Computed values

Pd2PtAl2 (Cmc21) by r2SCAN meta-GGA → states at Fermi level with spin-orbit coupling 0.30 per eV per atom
tetragonal RhPt3Cu2 (P4/mmm, #123) by r2SCAN meta-GGA → states at Fermi level with spin-orbit coupling 0.89 per eV per atom, cohesive energy with spin-orbit coupling 4.85 eV/atom
Mg8PdAu2 (Immm) by r2SCAN meta-GGA → states at Fermi level with spin-orbit coupling 0.32 per eV per atom
orthorhombic Sc2HfNi3 (Cmmm, #65) by r2SCAN meta-GGA → states at Fermi level with spin-orbit coupling 0.73 per eV per atom, cohesive energy with spin-orbit coupling 5.08 eV/atom